DFT results

formula & symmetry & system & functional & tensile surface stress τ averaged over in-plane directions [N/m] \\
\hline
Ba$_5$Si$_3$(001) surface & P4/ncc, #130 & Si termination above 4 Ba & r²SCAN & -0.2 \\
WSr$_2$O$_5$(001) surface & C2/c, #15 & half a layer of O termination above Sr & r²SCAN & 1.8 \\